DFT-LDA run on CsPS₂ in R-3m, no. 166 finished: volume of the unit cell (hexagonal axes) = 269.6 Å³, number of formula units Z = 3
DFT (PBE) run on Ga₂In₃N₃As₂ in Imm2, no. 44 finished: unit cell volume = 376.9 Å³, number of formula units Z = 2
r²SCAN+U run on Hg₂MgSe₃ in Cmc2₁, no. 36 finished: unit-cell volume (24 atoms) = 681.8 Å³, volume per atom = 28.41 Å³
hybrid DFT (HSE06) run on Zn₄Cd₂S₂Te₃Se in C2, no. 5 finished: cell volume = 575.0 Å³, number of formula units Z = 2, volume per atom = 23.96 Å³
rMS-RPBEl run on alpha-tantalum finished: unit-cell volume (2 atoms) = 35.60 Å³
DFT (r2SCAN) run on LiF in Fm-3m finished: volume of the unit cell (8 atoms) = 62.99 Å³
r²SCAN+rVV10 run on AuBiSe in P3m1, no. 156 finished: cell volume = 72.27 Å³, number of formula units Z = 1
SevenNet-l3i5 (machine-learned potential) run on Ga₃N₂P in P6₃mc, no. 186 finished: unit cell volume = 172.9 Å³, number of atoms in the cell = 12, volume per atom = 14.41 Å³
GFN1-xTB (tight binding) run on In₇PAs₄Sb₂ in R3m, no. 160 finished: unit cell volume (hexagonal axes) = 1242 Å³, number of formula units Z = 3
DFT-LDA run on LiGaO2 in P4/mmm finished: volume of the conventional unit cell = 32.99 Å³, number of atoms in the cell = 4
PET-OMat-S (machine-learned potential) run on PtCo₂TiSi₅ in P3m1, no. 156 finished: cell volume V (Z = 1) = 129.3 Å³, volume per atom = 14.37 Å³
DFT (PBEsol) run on LiMgN in P4₂/mmc, no. 131 finished: unit cell volume = 68.85 Å³, number of formula units Z = 2
PET-OMAD-S (machine-learned potential) run on Mg₂SnTl₂Te₄ in C2/m, no. 12 finished: unit cell volume = 572.6 Å³, number of formula units Z = 2
DFT (r2SCAN) run on BeScSi in P-62m, no. 189 finished: volume of the conventional unit cell = 132.7 Å³, number of formula units Z = 3, volume per atom = 14.74 Å³
PET-MAD-S 1.6+D3(BJ) (machine-learned potential) run on HfSrF₆ in R-3m, no. 166 finished: unit cell volume (hexagonal axes, Z = 3) = 333.0 Å³
DFT (r2SCAN) run on B20 CoGe in P213 finished: volume of the unit cell (8 atoms) = 95.99 Å³
DFT (r2SCAN) run on Al₂GaAsSb₂ in Cm, no. 8 finished: unit-cell volume (Z = 2) = 324.0 Å³
DFT (PBEsol) run on Zn₃CdS₃Se in R3m, no. 160 finished: volume of the unit cell (hexagonal axes) = 510.2 Å³, number of formula units Z = 3
revPBE run on MgY2NiCd in Cmmm finished: unit cell volume (20 atoms) = 479.4 Å³
DFT (PBEsol) run on Pd₃Fe₅Pt₂ in P2/m, no. 10 finished: unit cell volume = 132.8 Å³, number of formula units Z = 1, volume per atom = 13.28 Å³
HSE06+D3 run on cotunnite (PbCl2) in Pnma finished: volume of the unit cell = 305.5 Å³, number of formula units Z = 4
DFT (r2SCAN) run on Zn2B2O5 in P-1 finished: cell volume V (Z = 2) = 173.3 Å³, volume per atom = 9.630 Å³
DFT (r2SCAN) run on AuPtSb₄ in P2₁/c, no. 14 finished: cell volume (12 atoms) = 290.3 Å³
DFT (r2SCAN) run on Sc2S3 in R-3c finished: unit cell volume (hexagonal axes, 30 atoms) = 635.4 Å³, volume per atom = 21.18 Å³